Simulation summary

Q: What does HSE06 + spin-orbit coupling give for the junction between MgZnO (Mg content 12.5%) and ZnO, pseudomorphic on GaN(10−10)?
A: The E_c(second layer) - E_c(first layer) is -0.166 eV, the computed energy gap of the first layer is 2.742 eV and the computed energy gap of the second layer is 2.475 eV.